First-principles data

Calculations on NpCo2 (Fd-3m) with PBEsol+SOC (remark: another spin order may be lower) yield a net magnetic moment of 1.67 μB per formula unit.
Calculations on Na2CrF4 (P2_1/c) with vdW-DF-C09 yield a total moment μ_tot of 4.00 μB per formula unit.
Calculations on TiCoNiAg (P4mm) with DFT-r2SCAN yield a magnetic moment of 0.45 μB per formula unit.
With DFT-r2SCAN, we obtain for LaAsSe (Pnma) a net moment of 0.00 μB/formula unit.
With DFT-r2SCAN, we obtain for Fe2Sn (P-3m1) (remark: another spin order may be lower) a magnetic moment of 5.28 μB per formula unit.
Calculations on Hf2CrN (P-3m1) with AM05 yield a net magnetic moment of 0.00 μB per formula unit.
With vdW-DF-C09, we obtain for cubic SrRuO3 (Pm-3m) a magnetic moment of 1.36 μB per formula unit.
Calculations on ScNi2B2C (I4/mmm) with DFT-r2SCAN yield a net magnetic moment of 0.00 μB/formula unit.
With r2SCAN+rVV10, we obtain for Hg2SiO4 (Fddd) a magnetic moment per formula unit of 0.00 μB.
Calculations on PrPaO4 (I4_1/amd) with DFT-r2SCAN (remark: 4f moments left out) yield a net moment per formula unit of 0.00 μB.
Calculations on NaLiMnBr2Cl2 (Pm) with HLE16 (remark: another spin order may be lower) yield a total spin moment per formula unit of 5.00 μB.
With DFT-r2SCAN, we obtain for Zr3Cu4Ge6 (I4/mmm) a magnetic moment per formula unit of 0.00 μB.